| compound | space group | functional | C11 [GPa] | C12 [GPa] | C44 [GPa] |
|---|---|---|---|---|---|
| La3Bi | Pm-3m, No. 221 | r²SCAN+rVV10 | 67.6 | 37.4 | 32.9 |